Calculated properties

## YGaTe2 in R-3m
DFT (r2SCAN) results
mean atomic volume: 31.4 Å3/atom

## MnTi2Br6 in P-31m, trigonal, double counting: following, kelvin: 600
PBEsol+DMFT at 600 K, paramagnetic results
PM-phase electronic gap within DMFT: 1.1 eV
largest long-time local moment (z component, paramagnetic DMFT): 4.9 μ_B
largest single-axis instantaneous local moment from dynamical mean-field theory: 4.88 μ_B

## orthorhombic Ca2Si in Pnma, (001) surface
DFT (r2SCAN) results
surface IP: 2.67 eV

## IrInSn in F-43m, cubic
DFT (r2SCAN) results
fraction of incident solar radiation absorbed by a flat surface: 35 %
negative of the ratio of the real to the imaginary part of the permittivity at 633 nm: 0.14
optical reflectivity at a wavelength of 633 nm: 41 %
luminous transmittance in daylight (10 nm film): 40 %
absolute reflectance anisotropy between polarizations at 633 nm: 0 points
second-largest principal plasma energy ħω_p as a fraction of the largest: 1

## CdCN2 in R-3m
DFT (PBEsol) results
remark: without LO-TO splitting
highest-frequency Γ mode without LO–TO splitting: 2042 cm⁻¹

## Fe3RhN in Pm-3m, cubic, -0.8% biaxial strain in the (111) plane
DFT (r2SCAN) results
electronic density of states near the Fermi level (within about 0.2 eV): 0.562 states/eV per atom
spin polarization ratio near the Fermi energy: -76.15 %
maximum site-projected spin moment: 2.940 μ_B

## BaAl4(100) surface in I4/mmm, tetragonal, 6.8 Å film
DFT (r2SCAN) results
E_vac − EF: 3.62 eV

## CdVBr6 in C2, monoclinic
r2SCAN+rVV10 results
crystallographic density Dx: 4.60 g/cm³
energy relative to competing phases: 34 meV per atom
energy of cohesion: 2.83 eV atom⁻¹